{"formula": "CrFe2NZn", "sg": "P4/mmm", "xc": "r2SCAN", "remark": "another spin order may be lower", "magnetic moment [μB/formula unit]": 5.80}
{"formula": "Co2Pt2CuAl", "sg": "P4mm", "xc": "TPSS", "remark": "another spin order may be lower", "magnetic moment [μB/formula unit]": 3.4}
{"formula": "As2MgNi4", "sg": "P4_2/mnm", "xc": "r2SCAN", "magnetic moment [μB/formula unit]": 0.00}
{"formula": "Mg3N10Na2W5", "sg": "R3m", "xc": "r2SCAN", "magnetic moment [μB/formula unit]": 0.00}
{"formula": "Hf4N9Na2V3", "sg": "C2/m", "xc": "r2SCAN", "magnetic moment [μB/formula unit]": 0.00}
{"formula": "Au4Al", "sg": "P213", "xc": "PBE", "magnetic moment [μB/formula unit]": 0.00}
{"formula": "Co3Fe3Pd4", "sg": "P3m1", "xc": "r2SCAN", "remark": "another spin order may be lower", "magnetic moment [μB/formula unit]": 15.82}
{"formula": "Br3CrH4N", "sg": "P6_3", "xc": "PBEsol", "remark": "another spin order may be lower", "magnetic moment [μB/formula unit]": 4.00}
{"formula": "calcium diantimonide (CaSb2)", "sg": "P2_1/m", "xc": "r2SCAN", "magnetic moment [μB/formula unit]": 0.00}
{"formula": "F5Li4Na", "sg": "Immm", "xc": "r2SCAN", "magnetic moment [μB/formula unit]": 0.00}
{"formula": "Li3Sn", "sg": "Fm-3m", "xc": "r2SCAN", "magnetic moment [μB/formula unit]": 0.00}
{"formula": "ScNi8", "sg": "I4/mmm", "xc": "r2SCAN", "magnetic moment [μB/formula unit]": 4.08}
{"formula": "Er4GeNi3", "sg": "Pmm2", "xc": "r2SCAN", "remark": "4f moments left out", "magnetic moment [μB/formula unit]": 0.00}
{"formula": "CrFePt14", "sg": "P4/mmm", "xc": "r2SCAN", "magnetic moment [μB/formula unit]": 0.00}
{"formula": "B2CaO6Sn", "sg": "P6_3/m", "xc": "r2SCAN", "magnetic moment [μB/formula unit]": 0.00}
{"formula": "CrPtTe4", "sg": "P-3m1", "xc": "PBEsol", "remark": "another spin order may be lower", "magnetic moment [μB/formula unit]": 2.74}
{"formula": "FeOSe4Sr4", "sg": "R-3m", "xc": "r2SCAN", "magnetic moment [μB/formula unit]": 0.00}
{"formula": "PdZr3S6", "sg": "R-3", "xc": "r2SCAN", "magnetic moment [μB/formula unit]": 0.00}
{"formula": "AuLiS2", "sg": "C2/m", "xc": "r2SCAN", "magnetic moment [μB/formula unit]": 0.00}
{"formula": "GeRb3Se3", "sg": "C2/m", "xc": "r2SCAN+rVV10", "magnetic moment [μB/formula unit]": 0.00}
{"formula": "MoS6Ta2", "sg": "Cm", "xc": "r2SCAN+rVV10", "magnetic moment [μB/formula unit]": 0.00}
{"formula": "BaInAs", "sg": "Pnma", "xc": "r2SCAN+rVV10", "magnetic moment [μB/formula unit]": 0.00}
{"formula": "Br4OPaTl", "sg": "C2/m", "xc": "r2SCAN+rVV10", "magnetic moment [μB/formula unit]": 0.00}
{"formula": "Ag5Br8Cr", "sg": "Cmmm", "xc": "r2SCAN+U+rVV10", "magnetic moment [μB/formula unit]": 3.00}
{"formula": "InS2Zr", "sg": "P-3m1", "xc": "r2SCAN", "magnetic moment [μB/formula unit]": 0.00}
{"formula": "Cs2F6NaNi", "sg": "C2/m", "xc": "r2SCAN+U", "magnetic moment [μB/formula unit]": 1.0}
{"formula": "Mn2Ga2Sn", "sg": "P-3m1", "xc": "LDA", "remark": "another spin order may be lower", "magnetic moment [μB/formula unit]": 4.09}
{"formula": "Tl2Pd2US4", "sg": "C2/m", "xc": "r2SCAN", "magnetic moment [μB/formula unit]": 0.00}
{"formula": "F6NRa2V", "sg": "Cmmm", "xc": "r2SCAN+U", "magnetic moment [μB/formula unit]": 0.00}
{"formula": "LaMg3Sb3", "sg": "R-3", "xc": "r2SCAN+rVV10", "magnetic moment [μB/formula unit]": 0.00}
{"formula": "Fe8N", "sg": "I4/mmm", "xc": "PBE", "magnetic moment [μB/formula unit]": 19.19}
{"formula": "I2La2N", "sg": "R-3m", "xc": "r2SCAN+rVV10", "remark": "the magnetic order is undecided", "magnetic moment [μB/formula unit]": 0.21}